Computed values

Task: estimate the r²SCAN+rVV10 result for Ba2PI (space group R-3m).
Answer: cell volume (hexagonal axes) 478.8 Å³, number of formula units Z 3 and volume per atom 39.90 Å³

Task: estimate the PBE+D3 result for Pb2NbO2(SeO3)2Cl (space group P21) (remark: D3 may have made this false).
Answer: unit cell volume 470.7 Å³ and number of atoms in the cell 28

Q: What does PBE give for B20 osmium monosilicide?
A: The unit cell volume is 110.1 Å³ and the number of formula units Z is 4.

Q: What does PET-MAD-S 1.6 (machine-learned potential) give for In5PAs4 (space group Imm2)?
A: The conventional cell volume (20 atoms) is 557.1 Å³.